DFT results

With r²SCAN+rVV10, we obtain for kaolinite (Al2Si2O9H4) an electron effective mass along a direction 6° from [1−1−1] of 0.48 m₀ and an electron mass transverse to that direction of 0.50 m₀.
With r2SCAN meta-GGA, we obtain for CaGeO3 garnet an effective mass of conduction electrons within the a–b plane of 0.43 m₀ and a m_e*[001] of 0.44 m₀.
Calculations on TaMnLi4O6 (C2) with r²SCAN+U yield an electron effective mass m_e* at 11° from a of 2.1 m₀, an electron effective mass at 11° from c* of 3.0 m₀ and an electron effective mass along the b axis of 3.4 m₀.
Calculations on Ca2MgIrO6 (P21/c) with r2SCAN meta-GGA yield an electron effective mass at 11° from c* of 0.89 m₀, an electron effective mass along the b axis of 1.6 m₀ and an electron effective mass m_e* at 11° from a of 1.8 m₀.
Calculations on CdKCsBr4 (P2_1/m) with r²SCAN+rVV10 yield an electron effective mass along the b axis of 0.42 m₀, an electron effective mass at 8° from c* of 0.45 m₀ and an electron effective mass m_e* at 8° from a of 0.49 m₀.
With r2SCAN meta-GGA, we obtain for TaLiAs2O6 (C2) an electron effective mass m_e* at 3° from a of 1.4 m₀, an electron effective mass along the b axis of 3.1 m₀ and an electron effective mass at 3° from c* of 13 m₀.
With r2SCAN meta-GGA, we obtain for Mg3MoN3 (Cmcm) a m_e*[001] of 0.038 m₀, a m_e* along a of 1.4 m₀ and an electron effective mass along the b axis of 1.7 m₀.
With r²SCAN+rVV10, we obtain for C12H12N2O3 (P-1) an electron effective mass along a direction 3° from [10−1] of 13 m₀ and an electron effective mass along a direction 19° from [101] of 19 m₀.
Calculations on C6H2PO2F5 (P21) with r²SCAN+rVV10 yield an electron effective mass along the b axis of 3.4 m₀, an electron effective mass perpendicular to the bc plane of 5.2 m₀ and a m_e*[001] of 49 m₀.
Calculations on NbNd3O7 (Cmcm) with r2SCAN meta-GGA yield a m_e*[001] of 0.95 m₀ and a m_e* along a of 27 m₀.
Calculations on Rb3DyTm2Te6 (C2/m) with r²SCAN+rVV10 yield a m_e* along a of 0.41 m₀, an electron effective mass along the b axis of 0.41 m₀ and an effective electron mass along c* of 0.71 m₀.
Calculations on Mg2TeSe (R-3m) with r2SCAN meta-GGA yield an effective mass of conduction electrons within the a–b plane of 0.27 m₀ and a m_e*[001] of 0.28 m₀.
With r²SCAN+rVV10, we obtain for NH4HCO2 (Pc) a conduction-band effective mass 18° off the bc-plane normal of 1.4 m₀, an electron effective mass in a direction tilted 18 degrees from the c axis of 1.9 m₀ and an electron effective mass along the b axis of 3.7 m₀.
Calculations on SnKCsF6 (P312) with r2SCAN meta-GGA yield an effective mass of conduction electrons within the a–b plane of 0.71 m₀ and a m_e*[001] of 0.72 m₀.
With r²SCAN+U, we obtain for Ni2MgAsO6 (P1) an electron effective mass in a direction tilted 8 degrees from the c axis of 2.6 m₀ and an electron effective mass m_e* at 10° from a of 10 m₀.
Calculations on Na6MgO4 (P63mc) with r2SCAN meta-GGA yield an effective mass of conduction electrons within the a–b plane of 0.41 m₀ and a m_e*[001] of 0.44 m₀.
With r2SCAN meta-GGA, we obtain for K3AsO3S (R3c) an effective mass of conduction electrons within the a–b plane of 0.55 m₀ and a m_e*[001] of 0.40 m₀.
With r²SCAN+U, we obtain for FeCaF6 (P-1) an electron effective mass along a direction 20° from [1−1−1] of 8.3 m₀, an electron effective mass along a direction 18° from [101] of 13 m₀ and a m_e* along [11−1] of 34 m₀.
Calculations on Sc3AuO6 (P-1) with r2SCAN meta-GGA yield an electron effective mass at 2° from the normal to the ac plane of 1.2 m₀, an electron effective mass in a direction tilted 18 degrees from the c axis of 2.0 m₀ and a conduction-band effective mass 18° off the bc-plane normal of 5.8 m₀.
Calculations on Co2As2O5 (P-1) with r²SCAN+U yield a m_e* along a of 10 m₀.
Calculations on TlBSe4 (C2/c) with r²SCAN+rVV10 yield an electron effective mass at 10° from c* of 0.25 m₀, an electron effective mass m_e* at 10° from a of 1.8 m₀ and an electron effective mass along the b axis of 4.1 m₀.
With r2SCAN meta-GGA, we obtain for Cu2RaO2 (I4_1/amd) an effective mass of conduction electrons within the a–b plane of 0.30 m₀ and a m_e*[001] of 0.84 m₀.
Calculations on Sn2(SO4)F2·H2O (P2_1/c) with r²SCAN+rVV10 yield a conduction-band effective mass 19° off the bc-plane normal of 1.1 m₀, an electron effective mass along the b axis of 1.2 m₀ and an electron effective mass in a direction tilted 19 degrees from the c axis of 1.8 m₀.
With r2SCAN meta-GGA, we obtain for TiNbSbO6 (P-1) an electron effective mass along a direction 27° from [011] of 2.4 m₀, an electron effective mass m_e* at 10° from a of 3.1 m₀ and an electron effective mass along a direction 12° from [01−1] of 6.2 m₀.
Calculations on MnSr2As2 (Ibam) with r²SCAN+rVV10 yield a m_e*[001] of 0.31 m₀, an electron effective mass along the b axis of 0.56 m₀ and a m_e* along a of 1.3 m₀.
Calculations on PtNaRbCl6 (P312) with r²SCAN+rVV10 yield an effective mass of conduction electrons within the a–b plane of 8.3 m₀ and a m_e*[001] of 4.9 m₀.
Calculations on C10H4N4S4 (P2_1/c) with r²SCAN+rVV10 yield an electron effective mass along a direction 21° from [101] of 2.9 m₀, an electron effective mass along the b axis of 5.9 m₀ and an electron effective mass m_e* at 29° from a of 11 m₀.
With r²SCAN+rVV10, we obtain for YMnInSe3 (P21/m) an electron effective mass at 8° from c* of 0.67 m₀, an electron effective mass m_e* at 8° from a of 1.3 m₀ and an electron effective mass along the b axis of 1.4 m₀.
Calculations on WVCrO6 (P-31c) with r²SCAN+U yield an effective mass of conduction electrons within the a–b plane of 6.6 m₀ and a m_e*[001] of 1.3 m₀.
With r²SCAN+rVV10, we obtain for C25H34O3 (P1) an electron effective mass along the b axis of 9.8 m₀.
Calculations on Hf2CrTl2S6 (C2/m) with r2SCAN meta-GGA yield an electron effective mass along the b axis of 0.53 m₀, a m_e* along a of 2.2 m₀ and an effective electron mass along c* of 3.5 m₀.
Calculations on AlInZnSe4 (I-4) with r²SCAN+rVV10 yield an effective mass of conduction electrons within the a–b plane of 0.19 m₀ and a m_e*[001] of 0.22 m₀.